Calculated properties

Hf2SbAs in P63/mmc, 121Sb Mössbauer spectrum
functional: r²SCAN
isomer shift against InSb (Sb): 1.75 mm/s
quadrupole coupling (Sb): 1.15 mm/s
field gradient Vzz (Sb): -2.62 ×10²¹ V/m²
field gradient's asymmetry (Sb): 0.00

monoclinic Cu₂Ba₂SbO₆ in C2/m, no. 12, Sb-121 Moessbauer spectrometry
functional: r²SCAN
isomer shift against InSb (Sb): 7.40 mm/s
quadrupole coupling (Sb): 0.93 mm/s
field gradient Vzz (Sb): -2.13 ×10²¹ V/m²
field gradient's asymmetry (Sb): 0.34

tetragonal Y₄SbTe₇ in P4̄m2, no. 115, Sb-121 Moessbauer spectrometry
functional: r2SCAN+rVV10
isomer shift against InSb (Sb): -1.96 mm/s
quadrupole coupling (Sb): 17.73 mm/s
field gradient Vzz (Sb): -40.4 ×10²¹ V/m²
field gradient's asymmetry (Sb): 0.00

monoclinic CuCs₄Sb₂Br₁₂ in C2/m, no. 12, Sb-121 Moessbauer spectrometry
functional: r2SCAN+rVV10
isomer shift against InSb (Sb): -7.28 mm/s
quadrupole coupling (Sb): 1.51 mm/s
field gradient Vzz (Sb): -3.44 ×10²¹ V/m²
field gradient's asymmetry (Sb): 0.46

trigonal CuFeSb₂ in P3̄m1, no. 164, Sb-121 Moessbauer spectrometry
functional: r²SCAN
isomer shift against InSb (Sb): -0.52 mm/s
quadrupole coupling (Sb): -4.61 mm/s
field gradient Vzz (Sb): 10.5 ×10²¹ V/m²
field gradient's asymmetry (Sb): 0.26

tetragonal Cu₂Pd₅Sr₂Sb in P4/mbm, no. 127, Sb-121 Moessbauer spectrometry
functional: r²SCAN
isomer shift against InSb (Sb): 0.89 mm/s
quadrupole coupling (Sb): -6.37 mm/s
field gradient Vzz (Sb): 14.5 ×10²¹ V/m²
field gradient's asymmetry (Sb): 0.00

orthorhombic ZnCaSrSbAs in Cmc2₁, no. 36, Sb-121 Moessbauer spectrometry
functional: r2SCAN+rVV10
isomer shift against InSb (Sb): 1.38 mm/s
quadrupole coupling (Sb): 6.53 mm/s
field gradient Vzz (Sb): -14.9 ×10²¹ V/m²
field gradient's asymmetry (Sb): 0.27

orthorhombic Y₃SbO₇ in Cmcm, no. 63, Sb-121 Moessbauer spectrometry
functional: r²SCAN
isomer shift against InSb (Sb): 8.19 mm/s
quadrupole coupling (Sb): -5.86 mm/s
field gradient Vzz (Sb): 13.4 ×10²¹ V/m²
field gradient's asymmetry (Sb): 0.32

trigonal BiPb₂Rb₂Sb in P3m1, no. 156, Sb-121 Moessbauer spectrometry
functional: r2SCAN+rVV10
isomer shift against InSb (Sb): -0.47 mm/s
quadrupole coupling (Sb): 6.63 mm/s
field gradient Vzz (Sb): -15.1 ×10²¹ V/m²
field gradient's asymmetry (Sb): 0.00

rhombohedral VTl₃Sb₃Se₈ in R3̄m, no. 166, Sb-121 Moessbauer spectrometry
functional: r2SCAN+rVV10
isomer shift against InSb (Sb): -6.60 mm/s
quadrupole coupling (Sb): -1.81 mm/s
field gradient Vzz (Sb): 4.12 ×10²¹ V/m²
field gradient's asymmetry (Sb): 0.53

hexagonal BiNa₂K₄Sb in P6̄m2, no. 187, Sb-121 Moessbauer spectrometry
functional: r2SCAN+rVV10
isomer shift against InSb (Sb): 1.11 mm/s
quadrupole coupling (Sb): 0.04 mm/s
field gradient Vzz (Sb): -0.081 ×10²¹ V/m²
field gradient's asymmetry (Sb): 0.00

orthorhombic Pd₃SrSb in Imma, no. 74, Sb-121 Moessbauer spectrometry
functional: r²SCAN
isomer shift against InSb (Sb): 2.32 mm/s
quadrupole coupling (Sb): -5.27 mm/s
field gradient Vzz (Sb): 12.0 ×10²¹ V/m²
field gradient's asymmetry (Sb): 0.25